First-principles data

Compound, Symmetry, System, Method, Remark, Result
Pb8S4Se3Te, P-1, "neutral Te-on-S antisite (site 1 of 2), 32-atom cell, from the pure elements", HSE06, doubtful: it includes the strain energy of another functional's geometry, formation energy 0.37 eV
Cu3Cr8GeS16, "R3m, #160", -, r2SCAN, -, mean Bader charge (Cu) 0.62 e; mean Bader charge (Cr) 1.40 e; mean Bader charge (Ge) 1.37 e; mean Bader charge (S) -0.90 e
Sc3SeP2, "Immm, #71", -, PET-OMat-S (machine-learned potential), -, lowest optical phonon at the zone centre (negative if imaginary) 122.3 cm⁻¹
MgHfTi, Cmcm, -, r2SCAN, -, width of hyperbolic range 0.00 eV; mean interband ε2 from 800 to 2500 nm 38
RuPO4, "Cmcm, #63", -, r2SCAN, -, bulk modulus 136 GPa
EuPdCd intermetallic, "Pnma, #62", "neutral vacant Eu site, Eu-rich", r2SCAN, -, formation energy 2.66 eV
IrPS, "P21/c, #14", -, r2SCAN, -, nearest neighbours (P–S) 2.20 Å; nearest neighbours (Ir–P) 2.32 Å
CsMg4B3N6, "P21/c, #14", -, r2SCAN, -, bulk modulus 54 GPa
Cs2PdI2Cl4, "I4/mmm, #139", -, r2SCAN+rVV10, -, "electrons per atom (filled shells, Cl 3p) 5.5; band centre from the valence band top (filled shells, Cl 3p) -2.27 eV"
film of hexagonal MgTe (11-20) on hexagonal ZnO (11-20), -, -, r2SCAN+rVV10, -, work of separation 0.947 J/m²; shortest distance across 1.99 Å; interface dipole 0.623 eV
strontium lanthanum nickel oxide SrLaNiO4, "I4mm, #107", "(100) facet, 9.5 Å thick film", PBEsol+DMFT, -, largest lasting moment of a d shell in the paramagnet 1.121 μB; largest instantaneous moment of a d shell 1.488 μB
Ni6RhPt3 intermetallic, "P21/m, #11", -, r2SCAN, -, "electrons per atom (filled shells, Ni 3d) 8.7; band centre from the Fermi level (filled shells, Ni 3d) -2.16 eV; electrons per atom (filled shells, Rh 4d) 8.3; band centre from the Fermi level (filled shells, Rh 4d) -3.05 eV; electrons per atom (filled shells, Pt 5d) 9.0; band centre from the Fermi level (filled shells, Pt 5d) -3.80 eV"
Sc2Pd9Zn intermetallic, "P4/mmm, #123", -, r2SCAN, -, resistivity times mean free path along worst axis 20.2 ×10⁻¹⁶ Ω m²
Zr6Sb2As, "Amm2, #38", -, r2SCAN, -, resistivity times mean free path along worst axis 25.1 ×10⁻¹⁶ Ω m²
nitronium nitrate (nitrogen(V) oxide), "P63/mmc, #194", at 0.5 GPa, G0W0+BSE, doubtful: the reference from which the result counts may be unsound, binding energy of the lowest direct exciton 1.800 eV
CaMnF6, R-3, "(01-12) surface, ending in F over 2 F", r2SCAN+U, -, moment within spheres of topmost atoms (Mn) 2.43 μB